| formula | space group | system | method | remark | result |
|---|---|---|---|---|---|
| cubic Ac$_2$MgCoO$_6$ | Fm$\bar{3}$m | - | r²SCAN+U | - | volume 12.0 A^3/atom |
| SrPdAs | P63/mmc | - | DFT-r2SCAN | - | D(E$_F$) 0.61 per eV per atom |
| Y2Pd4Pt2B | P4/mmm | - | DFT-r2SCAN | - | density of states at the Fermi energy including spin-orbit interaction 0.33 per eV per atom |
| rhombohedral Ba$_5$H$_4$S$_2$ | R$\bar{3}$m | - | r²SCAN+rVV10 | - | ρλ along the worst axis 293 ×10⁻¹⁶ Ω m²; transport spin polarization P$_t$ 100 % |
| orthorhombic SrNiGe | Pnma | - | DFT-r2SCAN | metallic, and in good metals electrons carry most of the heat | electronic thermal conductivity κ$_e$ at 300 K estimated using the Wiedemann-Franz law 12 W/(m K); B/G ratio 1.83; longitudinal sound velocity 4.08 km s⁻¹; transverse speed of sound 2.30 km s⁻¹; average elastic wave velocity v$_m$ 2.56 km s⁻¹; θ$_{Debye}$ 269 K; minimum lattice thermal conductivity κ$_{min}$ 0.61 W/(m K) |
| monoclinic Cd$_4$GeSe$_6$ | Cc | - | r²SCAN+rVV10 | - | CBM effective mass 0.18 m_0 |
| MnZn6Ga2 | C2/m | - | DFT-r2SCAN | - | relative change in magnetic moment per unit volumetric strain, (dM/M)/(dV/V) 0.80; bulk modulus B 82.3 GPa |
| monoclinic CsFeGaF$_6$ | C2 | - | r²SCAN+U | - | hole mass along the a-axis 32 m_0 |
| LaMgSi3 | Cmcm | - | DFT-r2SCAN | - | unsigned quadrupole coupling constant (QCC) of Mg 4.54 MHz; highest ν$_{NQR}$(Mg) 1.33 MHz |
| cubic Na$_3$SH | Pm$\bar{3}$m | - | PET-OMat-S (machine-learned potential) | - | lowest zone-centre optic mode frequency (negative when imaginary) 84.19 cm^-1 |
| trigonal TlMgSbBr$_6$ | P$\bar{3}$1c | - | DFT-PBEsol | - | longitudinal sound velocity v$_l$ (polycrystalline) 2.341 km s⁻¹; transverse elastic wave velocity in the polycrystal 1.167 km s⁻¹; θ$_D$ from elastic constants 120.4 K |
| Ca(111) on Ta-ended Ta2N(0001) (ε-Fe2N structure) | - | - | r²SCAN+rVV10 | - | work of separation W$_{sep}$ 2.42 J/m^2; adhesion work (no more than twice the surface energy of the metal) 1.12 J/m^2; contact angle (CA) 0 °; interfacial distance 2.71 Å |
| tetragonal Cu$_9$Al$_2$Ge | P4/mmm | In$_{\mathrm{Ge}}$, 1 out of 4 | r²SCAN+rVV10 | - | density of states within about 0.4 eV of the Fermi energy 0.277 states/eV per atom |
| tetragonal Ce$_4$WO$_{10}$ | I4/m | - | r²SCAN+U | - | EFG V$_{zz}$ (W) 0.53 ×10²¹ V/m²; EFG asymmetry parameter η at the W site 0.00 |
| rhombohedral SbFeO$_3$ | R3c | - | AM05 | not the ground state | net magnetic moment μ 0.98 μB per atom |
| orthorhombic elemental nitrogen | Immm | at 4.5 gigapascals | PBEsol on HSE06 bands + spin-orbit coupling | - | electron mobility averaged over all directions at 300 K 60.16 cm²/Vs |
| orthorhombic Y$_5$In$_2$Ge$_2$ | Cmce | - | DFT-r2SCAN | - | computed bandgap energy 0.00 eV |
| rhombohedral Cr$_2$Rh$_2$N | R$\bar{3}$m | - | DFT-r2SCAN | - | bulk modulus 213 GPa |
| monoclinic LiCdInBr$_4$ | P2$_1$/m | - | r²SCAN+rVV10 | - | 4d orbital population per Cd atom (occupied states) 10; DOS-weighted average of E − E$_{VBM}$ over occupied Cd 4d states -7.89 eV; 5s orbital population per In atom (occupied states) 1.9; DOS-weighted average of E − E$_{VBM}$ over occupied In 5s states -2.15 eV; 5p orbital population per In atom (occupied states) 0.8; 4p orbital population per Br atom (occupied states) 5.6 |
| tetragonal Zn$_2$SnGeSb$_4$ | I$\bar{4}$ | - | DFT-HSE06 | - | computed bandgap energy 0.46 eV |
| trigonal SrZn$_2$F$_6$ | P$\bar{3}$1m | - | GW (G0W0 from r²SCAN) | - | computed bandgap energy 8.76 eV |
| rhombohedral Ba$_4$RhRe$_2$O$_{12}$ | R3m | - | DFT-r2SCAN | - | total spin moment M$_{spin}$ with spin–orbit coupling (SOC) 0.93 μB per formula unit |
| orthorhombic Pd$_5$PtBi$_2$ | Pbam | - | DFT-r2SCAN | - | Drude plasma frequency 3.76 eV; RMS Fermi velocity 3.05 ×10⁵ m/s; λ × ρ$_0$ 13.2 ×10⁻¹⁶ Ω m²; lowest plasma frequency ω$_p$ 3.72 eV; maximum Drude plasma frequency 3.82 eV; ρλ product along the best axis 12.5 ×10⁻¹⁶ Ω m² |
| cubic Ba$_2$NdSbO$_6$ | Fm$\bar{3}$m | - | DFT-r2SCAN | - | EFG V$_{zz}$ (Ba) 0.00 ×10²¹ V/m²; EFG V$_{zz}$ (Nd) 0.00 ×10²¹ V/m²; EFG V$_{zz}$ (Sb) 0.00 ×10²¹ V/m²; EFG V$_{zz}$ (O) 5.73 ×10²¹ V/m²; EFG asymmetry parameter η at the O site 0.00; unsigned quadrupole coupling constant (QCC) of O 3.54 MHz |
| PtGeS | Pca21 | - | DFT-r2SCAN | signs depend on the cell's orientation | ionic contribution to the Pockels coefficient r$_{33}$ -0.38 pm/V; ionic contribution to the Pockels coefficient r$_{51}$ -0.04 pm/V; ionic contribution to the Pockels coefficient r$_{42}$ -0.02 pm/V; ionic contribution to the Pockels coefficient r$_{13}$ 0.18 pm/V; ionic contribution to the Pockels coefficient r$_{23}$ 0.38 pm/V |
| CdZrN2 | I41/amd | - | PET-MAD-S 1.6 (machine-learned potential) | - | elastic tensor component C$_{44}$ 97.75 GPa; Hill-averaged Poisson ratio 0.290; longitudinal sound velocity v$_l$ (polycrystalline) 6.233 km s⁻¹; transverse elastic wave velocity in the polycrystal 3.391 km s⁻¹; θ$_D$ from elastic constants 479.4 K |
| tetragonal YPtSn$_2$ | P4/nmm | - | DFT-r2SCAN | - | minimum platinum–tin bond distance d$_{min}$ 2.63 Å; minimum yttrium–tin bond distance d$_{min}$ 3.00 Å |
| hexagonal Er$_5$OsGe$_3$ | P6$_3$/mcm | - | DFT-r2SCAN | - | volume 22.9 A^3/atom |
| cubic BAs(110)/tetragonal PtS(101) | - | - | r²SCAN+rVV10 with HSE06 band edges | - | barrier height for holes going from BAs to PtS 0.394 eV; barrier height for electrons going from PtS to BAs 0.581 eV |
| Al2SnO4 | Ama2 | holes | r²SCAN + spin-orbit coupling | - | Seebeck coefficient (1e+18 cm⁻³ doping, 300 K) 700 μV K⁻¹; Seebeck coefficient (1e+19 cm⁻³ doping, 300 K) 502 μV K⁻¹; Seebeck coefficient (1e+20 cm⁻³ doping, 300 K) 307 μV K⁻¹; Seebeck coefficient (1e+21 cm⁻³ doping, 300 K) 133 μV K⁻¹ |
| SiGe3 | P3m1 | -1.5% biaxial strain in the (0001) plane | DFT-PBEsol | - | E$_{strain}$ 6.218 meV per atom; mean in-plane stress σ$_∥$ (positive = tensile) -2.969 GPa |
| tetragonal MgGa$_2$GeN$_4$ | I$\bar{4}$2m | temperature: 300 | DFT-r2SCAN | - | lattice contribution to the thermal conductivity at 300 K, maximized over direction (Boltzmann equation, r2SCAN functional) 89.52 W/(m K); average LTC at 300 K excluding isotope scattering, from r2SCAN Boltzmann transport calculations 97.15 W/(m K); r2SCAN BTE 4ph share of heat-carrying phonon scattering at T = 300 K 2.3 %; mean free path above which phonons carry half of the heat at 300 K (Boltzmann transport, r²SCAN) 315.6 nm; κ$_{lat}$ along the a axis at 300 K from the phonon Boltzmann equation in r2SCAN 89.18 W/(m K); κ$_{lat}$,b (300 K, BTE, r2SCAN) 89.18 W/(m K) |